DFT results

- Nb₃Te₄S₂ (C2/m): r2SCAN+rVV10, at 300 K with vibrations vibrationally corrected r²SCAN volume at 300 K 25.19 A^3/atom